Computed values

[PBE] Mg₆S₅Se (P3m1): unit cell volume (Z = 1) = 284.0 Å³
[PBEsol] CN₂Sn (P6₃/mmc): unit cell volume = 128.9 Å³, number of formula units Z = 2
[PBE] BiCl₉Na₃Sb (P3m1): unit cell volume (Z = 1) = 502.3 Å³
[SOGGA] Hg₄S₃Te (Pmn2₁): unit cell volume (16 atoms) = 435.0 Å³